First-principles data

HfRh₂P₂ (#164) was studied in r²SCAN, where its plasma frequency equals 4.70 eV, its Fermi velocity vF (rms) equals 5.81 ×10⁵ m/s, its product of electrical resistivity ρ and carrier mean free path λ equals 14.1 ×10⁻¹⁶ Ω m², its ωp,min equals 4.56 eV, its ωp,max equals 4.97 eV and its resistivity–mean free path product along the best axis equals 12.8 ×10⁻¹⁶ Ω m².

Within r²SCAN, Ti₂Rh₅Si (#55) is found to have a plasma frequency of 2.60 eV, a Fermi velocity vF (rms) of 2.91 ×10⁵ m/s, a product of electrical resistivity ρ and carrier mean free path λ of 22.2 ×10⁻¹⁶ Ω m², an ωp,min of 1.96 eV, an ωp,max of 3.22 eV and a resistivity–mean free path product along the best axis of 14.3 ×10⁻¹⁶ Ω m².

Within r²SCAN, Nb12VSn3 (Pmmm) is found to have a plasma frequency of 2.62 eV, a Fermi velocity vF (rms) of 2.17 ×10⁵ m/s, a product of electrical resistivity ρ and carrier mean free path λ of 17.4 ×10⁻¹⁶ Ω m², an ωp,min of 2.37 eV, an ωp,max of 2.75 eV and a resistivity–mean free path product along the best axis of 16.0 ×10⁻¹⁶ Ω m².

La₇Pt₅Ag (#63) was studied in r²SCAN, where its plasma frequency equals 2.26 eV, its Fermi velocity vF (rms) equals 2.93 ×10⁵ m/s, its product of electrical resistivity ρ and carrier mean free path λ equals 30.7 ×10⁻¹⁶ Ω m², its ωp,min equals 1.98 eV, its ωp,max equals 2.40 eV and its resistivity–mean free path product along the best axis equals 27.2 ×10⁻¹⁶ Ω m².

Within r²SCAN, Pd₃InSn₂ (#11) is found to have a plasma frequency of 5.66 eV, a Fermi velocity vF (rms) of 9.48 ×10⁵ m/s, a product of electrical resistivity ρ and carrier mean free path λ of 15.3 ×10⁻¹⁶ Ω m², an ωp,min of 3.23 eV, an ωp,max of 7.01 eV and a resistivity–mean free path product along the best axis of 10.1 ×10⁻¹⁶ Ω m².

Within r²SCAN, Y₃AgGa₂ (#123) is found to have a plasma frequency of 3.16 eV, a Fermi velocity vF (rms) of 3.65 ×10⁵ m/s, a product of electrical resistivity ρ and carrier mean free path λ of 20.2 ×10⁻¹⁶ Ω m², an ωp,min of 2.69 eV, an ωp,max of 3.37 eV and a resistivity–mean free path product along the best axis of 18.3 ×10⁻¹⁶ Ω m².

Within r2SCAN+rVV10, AuSn3P (P21/m) is found to have a plasma frequency of 4.79 eV, a Fermi velocity vF (rms) of 8.81 ×10⁵ m/s, a product of electrical resistivity ρ and carrier mean free path λ of 19.5 ×10⁻¹⁶ Ω m², an ωp,min of 3.67 eV, an ωp,max of 5.98 eV and a resistivity–mean free path product along the best axis of 12.8 ×10⁻¹⁶ Ω m².

Ti2Nb4Al3C3 (C2/c) was studied in r²SCAN, where its plasma frequency equals 3.56 eV, its Fermi velocity vF (rms) equals 4.52 ×10⁵ m/s, its product of electrical resistivity ρ and carrier mean free path λ equals 18.9 ×10⁻¹⁶ Ω m², its ωp,min equals 2.36 eV, its ωp,max equals 4.03 eV and its resistivity–mean free path product along the best axis equals 15.4 ×10⁻¹⁶ Ω m².